Task: estimate the PBEsol result for NbTi$_2$CN$_2$ (Immm).
Answer: cell volume V (12 atoms) 118.9 Å³

Q: What does MACE-MPA-0 (machine-learned potential) give for MnCrVGe (F$\bar{4}$3m)?
A: The volume of the unit cell is 197.2 Å³, the number of atoms in the cell is 16 and the volume per atom is 12.33 Å³.

Task: estimate the HSE06 result for SiGeS$_4$ (C2).
Answer: volume of the unit cell 1126 Å³, number of formula units Z 8 and volume per atom 23.45 Å³

Task: estimate the GFN1-xTB (tight binding) result for Sn2Si3Ge11 (Pm).
Answer: conventional cell volume 396.4 Å³ and number of formula units Z 1